Calculated properties

Q: What does HSE give for a Fe dopant on a Si site in 4H-SiC (Wyck. 2b, frac. coords. 1/3 2/3 0.25)?
A: The double donor level (+2/+1) above E_v is 0.08 eV, the double donor level (+2/+1) below E_c is 3.06 eV, the double acceptor level (-1/-2) above E_v is 2.86 eV and the double acceptor level (-1/-2) below E_c is 0.28 eV.

Q: What does HSE12s give for the (110) surface of Fe2CoPd3 (P4/mmm) (5.6 Å film)?
A: The computed VBM–CBM gap is 0.00 eV.

Q: What does r²SCAN give for Sr3CaSe8 (P2) (+2.4% uniaxial strain along [001]) (remark: without LO-TO splitting)?
A: The top zone-centre optical mode is 249 cm-1.

Q: What does HSE06 with spin–orbit coupling give for conduction-band electrons in tetragonal Zr3SiO8 (No. 121)?
A: The largest ratio of power factor to scattering time at 300 K is 16 ×10¹⁰ W/(m K² s), the largest ratio of power factor to scattering time at 600 K is 31 ×10¹⁰ W/(m K² s) and the largest ratio of power factor to scattering time at 900 K is 36 ×10¹⁰ W/(m K² s).